Calculated properties

Within r2SCAN+U, LiCrAs2O7 (C2, #5) is found to have a me* of 2.00 mₑ.
Within r2SCAN+U+rVV10, C8H18N2O12Se2V2 (P-1, #2) is found to have a me* of 31.00 mₑ.
Within r2SCAN+rVV10, Fr2NaTbI6 (Fm-3m, #225) is found to have a me* of 1.30 mₑ.
Within r2SCAN+rVV10, RbHoTe2 (R-3m, #166) is found to have a me* of 0.48 mₑ.